Calculated properties

When Pb3O4 (space group P42/mbc) (at 300 K) is calculated with r²SCAN, the frequency below which heat is carried (50%) is 28 cm-1 and the frequency below which heat is carried (90%) is 204 cm-1. When orthorhombic Mg2OSe (space group Pmmn, #59) (T = 600 K) is calculated with r²SCAN, the frequency below which heat is carried (50%) is 94 cm-1 and the frequency below which heat is carried (90%) is 381 cm-1. We ran r²SCAN on monoclinic barium carbonate (space group P2_1/m, #11) (T = 300 K) and found that its frequency below which heat is carried (50%) is 48 cm-1. When monoclinic Ba2YAlO5 (space group P2_1/c, #14) (T = 300 K) is calculated with r²SCAN, the frequency below which heat is carried (50%) is 43 cm-1 and the frequency below which heat is carried (90%) is 263 cm-1. When BaLa2O4 (space group Pnma) (at 300 K) is calculated with r²SCAN, the frequency below which heat is carried (50%) is 45 cm-1 and the frequency below which heat is carried (90%) is 159 cm-1. We ran r²SCAN on hexagonal Nd3MnGaS7 (space group P6_3, #173) (T = 600 K) and found that its frequency below which heat is carried (50%) is 35 cm-1 and its frequency below which heat is carried (90%) is 77 cm-1. We ran r²SCAN on Ga2Si2O7 (space group P21/c) (at 600 K) and found that its frequency below which heat is carried (50%) is 67 cm-1 and its frequency below which heat is carried (90%) is 205 cm-1. We ran r2SCAN+rVV10 on monoclinic YSbS3 (space group P2_1/m, #11) (T = 300 K) and found that its frequency below which heat is carried (50%) is 47 cm-1 and its frequency below which heat is carried (90%) is 138 cm-1. We ran r²SCAN on YMgCrS4 (space group Imma) (at 300 K) and found that its frequency below which heat is carried (50%) is 47 cm-1 and its frequency below which heat is carried (90%) is 143 cm-1. We ran r²SCAN on ζ-dimanganese nitride (space group Pbcn, #60) (T = 300 K) (remark: These force constants put the top of the spectrum at 523 cm⁻¹, where frozen waves give 577, so the fit is doubtful) and found that its frequency below which heat is carried (50%) is 102 cm-1 and its frequency below which heat is carried (90%) is 178 cm-1. We ran r²SCAN on orthorhombic strontium lutetium oxide (space group Pnma, #62) (T = 300 K) and found that its frequency below which heat is carried (50%) is 61 cm-1 and its frequency below which heat is carried (90%) is 148 cm-1. We ran r2SCAN+U on FeRhF6 (space group R-3) (at 300 K) and found that its frequency below which heat is carried (50%) is 73 cm-1 and its frequency below which heat is carried (90%) is 180 cm-1.